Sc8P3Te3S in No. 166 / r²SCAN / ρ × λ (worst axis): 75.5 ×10⁻¹⁶ Ω m²
Ca8Pd3Au2 in Cmmm / r²SCAN / ρ × λ (worst axis): 31.1 ×10⁻¹⁶ Ω m²
Y3Co2Ga4 in C2/m / r²SCAN / ρ × λ (worst axis): 45.8 ×10⁻¹⁶ Ω m²
Ca3Ag3Ga in C2/m / r²SCAN / ρ × λ (worst axis): 37.5 ×10⁻¹⁶ Ω m²
CaPd8Al4 intermetallic in No. 139 / r²SCAN / ρ × λ (worst axis): 18.0 ×10⁻¹⁶ Ω m²
Y6Ni2Bi intermetallic in No. 71 / r²SCAN / ρ × λ (worst axis): 41.5 ×10⁻¹⁶ Ω m²
ScNi6In6 intermetallic in No. 71 / r²SCAN / ρ × λ (worst axis): 25.1 ×10⁻¹⁶ Ω m² / current spin polarization: 10 %
Sr4AgZn3 intermetallic in No. 25 / r²SCAN / ρ × λ (worst axis): 39.3 ×10⁻¹⁶ Ω m²
ScRhIn2 intermetallic in No. 63 / r²SCAN / ρ × λ (worst axis): 17.3 ×10⁻¹⁶ Ω m²
Zr2AlC MAX phase in No. 194 / r²SCAN / ρ × λ (worst axis): 63.0 ×10⁻¹⁶ Ω m²
Sr2Pd2Al in Fdd2 / r²SCAN / ρ × λ (worst axis): 41.6 ×10⁻¹⁶ Ω m²
Y2CoIrAl intermetallic in No. 44 / r²SCAN / ρ × λ (worst axis): 28.5 ×10⁻¹⁶ Ω m² / current spin polarization: 49 %
La3Ag3Ga2 intermetallic in No. 63 / r²SCAN / ρ × λ (worst axis): 26.2 ×10⁻¹⁶ Ω m²
barium iridium gold nitride (Ba2IrAuN) in No. 123 / r²SCAN+rVV10 / ρ × λ (worst axis): 25.5 ×10⁻¹⁶ Ω m²
lanthanum rhodium phosphide (La3Rh7P2) in No. 65 / r²SCAN / ρ × λ (worst axis): 27.1 ×10⁻¹⁶ Ω m²
hafnium cobalt phosphide (HfCo6P4) in No. 187 / r²SCAN / ρ × λ (worst axis): 38.1 ×10⁻¹⁶ Ω m² / current spin polarization: 93 %
La2Cu3AgSn4 intermetallic in No. 115 / r²SCAN / ρ × λ (worst axis): 24.4 ×10⁻¹⁶ Ω m²
hcp Mg in P63/mmc / r²SCAN / ρ × λ (worst axis): 11.5 ×10⁻¹⁶ Ω m²
Mn2NiN in P63/mmc / r²SCAN / ρ × λ (worst axis): 21.6 ×10⁻¹⁶ Ω m²
copper gold arsenide (Cu14AuAs) in No. 38 / r²SCAN / ρ × λ (worst axis): 13.2 ×10⁻¹⁶ Ω m²
Co5Pd intermetallic in No. 12 / r²SCAN / ρ × λ (worst axis): 9.63 ×10⁻¹⁶ Ω m² / current spin polarization: 64 %
ScAuIn intermetallic in No. 194 / r²SCAN / ρ × λ (worst axis): 16.2 ×10⁻¹⁶ Ω m²
rubidium indium antimonide (Rb2InSb2) in No. 12 / r²SCAN+rVV10 / ρ × λ (worst axis): 551 ×10⁻¹⁶ Ω m²
YScIr2Ga4 intermetallic in No. 38 / r²SCAN / ρ × λ (worst axis): 14.5 ×10⁻¹⁶ Ω m²
Mn2NiZn intermetallic in No. 99 / r²SCAN / ρ × λ (worst axis): 189 ×10⁻¹⁶ Ω m²
BaCuSb2Te4 in No. 63 / r²SCAN+rVV10 / ρ × λ (worst axis): 477 ×10⁻¹⁶ Ω m²
ordered Ta0.5Nb0.5Pd3 in No. 25 / r²SCAN / ρ × λ (worst axis): 23.6 ×10⁻¹⁶ Ω m²
Sr3In2Ga4 intermetallic in No. 12 / r²SCAN / ρ × λ (worst axis): 38.6 ×10⁻¹⁶ Ω m²
ytterbium manganese antimonide (YbMnSb2) in No. 129 / r²SCAN / ρ × λ (worst axis): 635 ×10⁻¹⁶ Ω m²
nickel vanadium telluride (NiV2Te4) in No. 12 / r²SCAN / ρ × λ (worst axis): 112 ×10⁻¹⁶ Ω m²
La2IrPdCu intermetallic in No. 129 / r²SCAN / ρ × λ (worst axis): 73.0 ×10⁻¹⁶ Ω m²
Zr6ON2 in No. 58 / r²SCAN / ρ × λ (worst axis): 36.0 ×10⁻¹⁶ Ω m²